| crystal | space group | case | theory | result |
|---|---|---|---|---|
| (1 1 1)-oriented B2 VRu surface | - | outermost layer Ru, subsurface V | r2SCAN meta-GGA | vacuum work function 4.6 eV |
| Ag2ZnSiS4 | I-4 | -1.5% biaxial strain in the (001) plane | HSE06 hybrid DFT | ε_⊥ (normal to the (001) plane) 2.053 % |
| orthorhombic Li4 Ni1 O12 Sn4 | I212121 | - | r2SCAN meta-GGA | crystal density 5.22 g/cm3; energy relative to competing phases 81 meV per atom; cohesive energy (E_coh) 4.55 eV/atom |
| Bi(0001) coating on O-terminated PdCoO2(0001) | - | - | r²SCAN+rVV10 | separation between the metal and substrate slabs 2.04 Å |